mBEEF predicts that Cd5Zn (P-6m2) (remark: doubtful: it relaxed to a cell whose proportions differ from the given one's by over 8%) has a unit cell volume of 128.8 Å³ and a number of formula units Z of 1.
DFT (r2SCAN) gives Ir7W (Fm-3m, #225) a unit cell volume (32 atoms) of 458.9 Å³ and a volume per atom of 14.34 Å³.
hybrid DFT (HSE06) gives ordered K0.5Li0.5CuCl2 (I222, #23) a unit cell volume (16 atoms) of 403.2 Å³ and a volume per atom of 25.20 Å³.
RPBE predicts that WN2 (P-6m2) has a unit cell volume of 29.36 Å³, a number of atoms in the cell of 3 and a volume per atom of 9.786 Å³.
r2SCAN+rVV10 predicts that LiKSe (P4/nmm, #129) has a unit cell volume of 143.5 Å³ and a number of atoms in the cell of 6.
r2SCAN+rVV10 predicts that RuTe2 (Pa-3) has a unit cell volume (Z = 4) of 264.2 Å³ and a volume per atom of 22.02 Å³.
MACE-MPA-0 (machine-learned potential) predicts that Al8As3PSb4 (R3m, #160) has a unit cell volume (hexagonal axes) of 1245 Å³ and a number of formula units Z of 3.
MACE-MPA-0 (machine-learned potential) gives GaIn2As3 (I-4m2, #119) a unit cell volume of 333.2 Å³ and a number of formula units Z of 2.